trigonal Ba2Au6Ge (P-3m1); DFT (r2SCAN); Ge 4p orbital occupancy per atom: 3.2; mean energy of the filled germanium 4p states measured from the Fermi level: -3.13 eV